SevenNet-l3i5 (machine-learned potential) run on Al2PAs [R3m] finished: volume of the unit cell (hexagonal axes) = 264.1 Å³, number of formula units Z = 3, volume per atom = 22.01 Å³